DFT results

[DFT-r2SCAN] beta-quartz silicon(IV) oxide: bulk modulus (K) = 145 GPa; vs experimental value: bulk modulus 54 GPa (high quartz, high-temperature phase)